Calculated properties

With DFT-PBEsol, we obtain for Ag₂SiTe₃ (Cmc2₁) a volume of the unit cell (24 atoms) of 705.6 Å³.
Calculations on ZrCu3 (P63/mmc) with r²SCAN+SOC yield a unit cell volume of 115.7 Å³, a number of formula units Z of 2 and a volume per atom of 14.47 Å³.
Calculations on Ba5Sr2Mg (Pmc21) with DFT-r2SCAN yield a unit cell volume of 933.3 Å³ and a number of formula units Z of 2.
With RPBE, we obtain for argyrodite Ag₈GeS₆ (remark: it relaxed far from the starting structure) a volume of the unit cell of 1340 Å³ and a number of formula units Z of 4.
Calculations on Na₃Co₂SiO₆ (C2/m) with DFT-r2SCAN yield a volume of the conventional unit cell of 224.2 Å³ and a number of atoms in the cell of 24.
Calculations on SbAs₃S₂Se₄ (Cm) with r²SCAN+D3(BJ) yield a volume of the conventional unit cell of 488.0 Å³ and a number of atoms in the cell of 20.
Calculations on Ba₂PCl (R3̄m) with AM05 yield a cell volume V (hexagonal axes, 12 atoms) of 422.0 Å³ and a volume per atom of 35.17 Å³.
With r²SCAN+D3(BJ), we obtain for SnAs₂O₆F₂ (P3̄m1) a cell volume V of 158.6 Å³ and a number of atoms in the cell of 11.
With vdW-DF2, we obtain for Ta₂W₂Ru (I4/mmm) a volume of the conventional unit cell (10 atoms) of 174.5 Å³ and a volume per atom of 17.45 Å³.
With DFT-r2SCAN, we obtain for TaSiO4 (I41/amd) a cell volume (24 atoms) of 254.6 Å³ and a volume per atom of 10.61 Å³.
With HISS, we obtain for InB₃Sb₄ (Cm) a cell volume V (Z = 2) of 339.9 Å³ and a volume per atom of 21.25 Å³.
With DFT-PBEsol, we obtain for barium indate (Ba₂In₂O₅) (P4/mmm) a conventional cell volume of 145.9 Å³ and a number of formula units Z of 1.
With DFT-HSE06, we obtain for Cd₃Se₂Te (Imm2) a unit cell volume of 371.9 Å³ and a number of atoms in the cell of 12.
With PET-OMat-S (machine-learned potential), we obtain for PbGeO₄ (I4̄m2) a volume of the conventional unit cell (Z = 2) of 165.3 Å³.
With SG4, we obtain for Mg₂InGa (P4/mmm) a unit cell volume of 81.74 Å³ and a number of formula units Z of 1.
With SevenNet-l3i5 (machine-learned potential), we obtain for Li₂ZnGeTe₄ (I4̄2m) a cell volume of 480.9 Å³, a number of atoms in the cell of 16 and a volume per atom of 30.06 Å³.